DFT results

Cs3CdH5 [I4/mcm]
functional: r²SCAN+rVV10
volume of the unit cell: 854.6 Å³
number of formula units Z: 4

Fe<sub>6</sub>NiPt [P4/mmm]
functional: r2SCAN
volume of the unit cell: 98.34 Å³
number of formula units Z: 1

La<sub>2</sub>Au<sub>3</sub>GaAl<sub>4</sub> [P-4m2]
functional: r2SCAN
volume of the unit cell (Z = 1): 206.5 Å³
volume per atom: 20.65 Å³

KCaF<sub>3</sub> (potassium calcium fluoride) [Pm-3m]
functional: PBE0
volume of the unit cell (5 atoms): 87.65 Å³
volume per atom: 17.53 Å³

Rh3Sn4 [R-3m]
functional: r²SCAN+rVV10
volume of the unit cell (hexagonal axes, Z = 3): 416.7 Å³

CaIrZn<sub>2</sub> [Cmcm]
functional: r²SCAN+SOC
volume of the unit cell: 305.2 Å³
number of atoms in the cell: 16

CsKCd2OSe2 [Cm]
functional: PBEsol
volume of the unit cell (14 atoms): 377.3 Å³

Co4InNi [P-6m2]
functional: HSE06
remark: doubtful
volume of the unit cell (6 atoms): 84.42 Å³
volume per atom: 14.07 Å³